First-principles data

At the r²SCAN+SOC level, orthorhombic Sr2Ge (remark: The undoped crystal's own electrons and holes change the coefficient by 10 μV/K or more up to 10¹⁸ per cm³ at 600 K and up to 10¹⁹ at 900 K, and the second set's often at heavier doping and lower temperature too. Those values, of which some even have their sign reversed, hang on the gap, and on giving electrons and holes the same relaxation time. r2SCAN usually makes a gap too narrow) shows a relaxation-time-normalized electrical conductivity of the undoped crystal parallel to the a axis at 600 K of 0.0067 ×10¹⁸ per Ω m s, a relaxation-time-normalized electrical conductivity of the undoped crystal parallel to the a axis at 900 K of 0.10 ×10¹⁸ per Ω m s, an intrinsic σ/τ along b at 600 K of 0.018 ×10¹⁸ per Ω m s, an intrinsic σ/τ along b at 900 K of 0.28 ×10¹⁸ per Ω m s, a c-axis electrical conductivity per relaxation time σ/τ of the undoped material at 600 K of 0.0043 ×10¹⁸ per Ω m s and a c-axis electrical conductivity per relaxation time σ/τ of the undoped material at 900 K of 0.079 ×10¹⁸ per Ω m s.